Computed values

r²SCAN run on Eu3CmV4O16 [#21] finished: total magnetic moment = 25 μB per formula unit, magnetization = 0.87 T